RbPO3 (P21/c) was studied in r2SCAN meta-GGA, where its shear elastic modulus equals 14.8 GPa, its tensile modulus equals 38.0 GPa, its Poisson ratio equals 0.28, its mass density equals 3.29 g/cm^3, its bulk modulus under hydrostatic loading equals 28.4 GPa and its A^U equals 1.6.
Within r2SCAN meta-GGA, tetragonal ScPtAu₂ intermetallic (I4/mmm) is found to have a shear elastic modulus of 41.4 GPa, a tensile modulus of 114 GPa, a Poisson ratio of 0.38, a mass density of 15.4 g/cm^3, a bulk modulus under hydrostatic loading of 160 GPa and an A^U of 1.9.
Within r2SCAN meta-GGA, monoclinic Sr₃In₄Al₂ intermetallic (Cm) is found to have a shear elastic modulus of 28 GPa and a tensile modulus of 68 GPa.
Within r²SCAN+U, Na2ZnCoF6 (P21/c) is found to have a shear elastic modulus of 34.6 GPa, a tensile modulus of 90.5 GPa, a Poisson ratio of 0.31, a mass density of 4.06 g/cm^3, a bulk modulus under hydrostatic loading of 77.5 GPa and an A^U of 0.18.
Within r²SCAN+rVV10, triclinic AgRh₂Ir₃Sb₄Te₂Se₆ (P1̄) is found to have a shear elastic modulus of 68 GPa and a tensile modulus of 173 GPa.
Ta2WTc (Fm-3m) was studied in r2SCAN meta-GGA, where its shear elastic modulus equals 116 GPa and its tensile modulus equals 304 GPa.
Within r2SCAN meta-GGA, cubic calcium iron hydride Ca₂FeH₆ (Fm3̄m) is found to have a shear elastic modulus of 49.3 GPa and a tensile modulus of 117 GPa.
Within r²SCAN+U, orthorhombic zinc cobalt manganese oxide ZnCo₂MnO₄ (Pmc2₁) is found to have a shear elastic modulus of 34 GPa and a tensile modulus of 95 GPa.
tetragonal titanium chromium germanide Ti₄CrGe₃ (I4/mcm) was studied in r2SCAN meta-GGA, where its shear elastic modulus equals 86 GPa and its tensile modulus equals 212 GPa.
Within r²SCAN+U, NiVO(AsO4) (Pnma) is found to have a shear elastic modulus of 68 GPa and a tensile modulus of 177 GPa.
monoclinic Sn(PO₄)F (C2/c) was studied in r2SCAN meta-GGA, where its shear elastic modulus equals 36 GPa and its tensile modulus equals 93 GPa.
orthorhombic HfZr₂Ni₃Al₃ intermetallic (Amm2) was studied in r2SCAN meta-GGA, where its shear elastic modulus equals 73.7 GPa, its tensile modulus equals 190 GPa, its Poisson ratio equals 0.29, its mass density equals 7.26 g/cm^3, its bulk modulus under hydrostatic loading equals 151 GPa and its A^U equals 1.5.
Within r2SCAN meta-GGA, hexagonal rhenium manganese boride Re₆MnB₃ (P6₃mc) is found to have a shear elastic modulus of 168 GPa and a tensile modulus of 433 GPa.
Within DFT (PBEsol), monoclinic Sc₆Mg₆ReAu₁₁Sn₁₂ (Pm) is found to have a shear elastic modulus of 34 GPa and a tensile modulus of 90 GPa.
Within r2SCAN meta-GGA, Be3N2 (Ia-3) is found to have a shear elastic modulus of 201 GPa, a tensile modulus of 465 GPa, a Poisson ratio of 0.16, a mass density of 2.74 g/cm^3, a bulk modulus under hydrostatic loading of 227 GPa and an A^U of 0.03. Experimentally, it has a density of 2.71 g/cm³ (α, cubic, theoretical).
Within r²SCAN+U, monoclinic bismuth nickel manganese oxide Bi₂NiMnO₆ (C2/c) is found to have a shear elastic modulus of 71 GPa and a tensile modulus of 182 GPa.
Tl2Pb3O4 (C2/c) was studied in r2SCAN meta-GGA, where its shear elastic modulus equals 8 GPa and its tensile modulus equals 21 GPa.
Within r2SCAN meta-GGA, CaTi2SnO6 (Pmc21) is found to have a shear elastic modulus of 44 GPa and a tensile modulus of 119 GPa.
Within r2SCAN meta-GGA, Ca4GaP (P4/mmm) is found to have a shear elastic modulus of 22.7 GPa, a tensile modulus of 56.5 GPa, a Poisson ratio of 0.24, a mass density of 2.43 g/cm^3, a bulk modulus under hydrostatic loading of 36.5 GPa and an A^U of 0.85.
Within r2SCAN meta-GGA, orthorhombic Sm₃Ru intermetallic (Pnma) is found to have a shear elastic modulus of 20.6 GPa, a tensile modulus of 54.8 GPa, a Poisson ratio of 0.33, a mass density of 8.15 g/cm^3, a bulk modulus under hydrostatic loading of 53.7 GPa and an A^U of 0.47.
Within r²SCAN+rVV10, triclinic barium silver telluride BaAg₂Te₂ (P1̄) is found to have a shear elastic modulus of 14.7 GPa, a tensile modulus of 39.3 GPa, a Poisson ratio of 0.33, a mass density of 6.62 g/cm^3, a bulk modulus under hydrostatic loading of 36.5 GPa and an A^U of 3.6.
Within r2SCAN meta-GGA, YAl6 (P4/nbm) is found to have a shear elastic modulus of 33.6 GPa, a tensile modulus of 87.8 GPa, a Poisson ratio of 0.31, a mass density of 3.08 g/cm^3, a bulk modulus under hydrostatic loading of 73.6 GPa and an A^U of 4.6.
Within r2SCAN meta-GGA, tetragonal RuRh₄Ga₅ intermetallic (P4/mmm) is found to have a shear elastic modulus of 89.9 GPa, a tensile modulus of 237 GPa, a Poisson ratio of 0.32, a mass density of 10.6 g/cm^3, a bulk modulus under hydrostatic loading of 213 GPa and an A^U of 0.01.
Within r2SCAN meta-GGA, tetragonal calcium magnesium zinc germanide Ca₂MgZn₄Ge₃ (P4̄m2) is found to have a shear elastic modulus of 43.7 GPa, a tensile modulus of 107 GPa, a Poisson ratio of 0.22, a mass density of 5.03 g/cm^3, a bulk modulus under hydrostatic loading of 64.4 GPa and an A^U of 0.08.